Computed values

Crystal & Space group & Case & Method & Remark & Result & experimental value \\
\hline
MgCdHg2Te4 & R3m & - & GGA-PBEsol & without LO-TO splitting & highest zone-center phonon frequency 255 cm⁻¹ & - \\
zinc-blende ZnS & F$\bar{4}$3m, #216 & - & r²SCAN & - & density 4.13 g/cm³; energy above competing phases -599 meV/atom; cohesive energy 3.19 eV/atom & density 4.1 g/cm³ (β (cubic), theoretical density), cohesive energy 3.17 eV per atom (β, 298 K) \\
Sr$_{2}$Ca$_{3}$P$_{4}$ & P2$_{1}$/c, #14 & - & r2SCAN+SOC & The undoped crystal's own electrons and holes change the coefficient by 10 μV/K or more up to 10¹⁹ per cm³ at 900 K, and the second set's often at heavier doping and lower temperature too. Those values hang on the gap, and on giving electrons and holes the same relaxation time. r2SCAN usually makes a gap too narrow. HSE06 gives these bands a gap of 1.53 eV & undoped carriers of each sign (600 K) 1.1e+16 per cm³; undoped carriers of each sign (900 K) 7.2e+17 per cm³ & - \\
Cs$_{2}$RbZn$_{3}$H$_{9}$ & R$\bar{3}$m, #166 & - & GGA-PBEsol & - & lowest optical phonon at the zone centre (negative if imaginary) -455.6 cm⁻¹ & - \\
Ba8MgIn2 & Immm & - & r²SCAN & - & plasma frequency 1.49 eV; rms Fermi velocity 2.51 ×10⁵ m/s; resistivity times mean free path 59.0 ×10⁻¹⁶ Ω m²; lowest plasma frequency 1.24 eV; highest plasma frequency 1.67 eV; resistivity times mean free path along best axis 47.9 ×10⁻¹⁶ Ω m² & - \\
NiFeSe$_{4}$ & P2$_{1}$/c, #14 & at T = 300 K & r²SCAN & - & lattice thermal conductivity (a) 10 W/(m K); lattice thermal conductivity (b) 11 W/(m K); lattice thermal conductivity (c) 11 W/(m K) & - \\
RbLaIn$_{2}$Cl$_{6}$ & R3, #146 & - & HSE & - & lowest optical phonon at the zone centre (negative if imaginary) 36.21 cm⁻¹ & - \\
Sr$_{2}$Au$_{3}$ZnSn$_{4}$ & P$\bar{4}$m2, #115 & - & r²SCAN & - & resistivity times mean free path along worst axis 30.7 ×10⁻¹⁶ Ω m² & - \\
Ba$_{3}$ZrTi$_{2}$O$_{9}$ & P$\bar{3}$m1, #164 & mobile electrons & HSE06+SOC & - & Seebeck coefficient at 300 K (doping 1e+18 per cm³) -599 μV/K; Seebeck coefficient at 300 K (doping 1e+19 per cm³) -402 μV/K; Seebeck coefficient at 300 K (doping 1e+20 per cm³) -215 μV/K; Seebeck coefficient at 300 K (doping 1e+21 per cm³) -79 μV/K & - \\
amorphous Co$_{0.63}$Ti$_{0.14}$Ta$_{0.12}$Fe$_{0.11}$ & - & - & r²SCAN & a learned potential made the glass & density 9.531 g/cm³; mean bond length 2.620 Å; formation energy -0.0169 eV/atom & - \\
Ga2BN2Sb & P3m1 & - & r2SCAN+rVV10 & - & density of states within about 0.4 eV of the Fermi level 0.102 states/eV per atom & - \\
Os(0001)/Ta$_{2}$GaC(0001) & - & - & r2SCAN+rVV10 & - & work of separation 6.36 J/m²; shortest distance across 2.59 Å; contact potential 0.434 eV & - \\
InAl3Te4 & P63mc & at 300 K & r2SCAN+rVV10 & - & median speed (heat carriers along the worst direction) 1.1 km/s; median lifetime (heat carriers along the worst direction) 74 ps & - \\
FeSi-type RuSi & - & ruthenium vacancy diffusion, path: the easiest & r2SCAN on a learned potential's paths & - & migration barrier 3.14 eV & - \\
Fr$_{4}$Mg$_{2}$Se$_{3}$S & Cm, #8 & - & PBEsol0 & - & theoretical smallest direct gap 3.625 eV & - \\
BaAu2SnBi & I-4m2 & - & r2SCAN+rVV10 & - & plasma frequency 4.04 eV; rms Fermi velocity 6.71 ×10⁵ m/s; resistivity times mean free path 21.6 ×10⁻¹⁶ Ω m²; lowest plasma frequency 3.25 eV; highest plasma frequency 4.38 eV; resistivity times mean free path along best axis 18.4 ×10⁻¹⁶ Ω m² & - \\
Li4SeO5 & C2/c & F on O's site, site 8f at 0.18 0.33 0.66, in the growth that favours it most & r2SCAN with HSE06 band edges & - & formation energy with Fermi level at valence band top (charge +1) -1.44 eV; formation energy with Fermi level at valence band top (charge 0) 1.53 eV; formation energy with Fermi level at valence band top (charge -1) 5.08 eV & - \\
TbMoO4Cl & C2/m & - & r²SCAN & 4f levels left out & theoretical band gap 2.98 eV & - \\
HfNbSi$_{2}$C$_{4}$ & P3m1, #156 & - & PBEsol+DMFT & - & largest lasting moment of a d shell in the paramagnet 0.087 μB; largest instantaneous moment of a d shell 1.612 μB; mass enhancement of the quasiparticles 1.034 & - \\
Ag$_{3}$Bi & Pmmn, #59 & constrained to the Ag$_{3}$Sb lattice & HSE & - & lowest optical phonon at the zone centre (negative if imaginary) 53.14 cm⁻¹ & - \\
Ca4RhZn3 & Pmm2 & - & r²SCAN & - & wavelength (dip in reflectance) 400 nm; reflectance (dip in reflectance) 50 % & - \\
amorphous Si50Bi39Hf11 oxide & - & - & r2SCAN+rVV10 & a learned potential made the glass & mean Born charge (Bi) 3.91 e; mean Born charge (Hf) 4.74 e; mean Born charge (O) -2.09 e; mean Born charge (Si) 3.46 e & - \\
LiN$_{3}$O$_{4}$·2H$_{2}$O & C2/c, #15 & - & r2SCAN+rVV10 & - & elastic constant (C46) -1.9 GPa & - \\
NpO(PO$_{4}$) & Pnma, #62 & - & r2SCAN+U & - & volume 14.8 Å³ per atom & - \\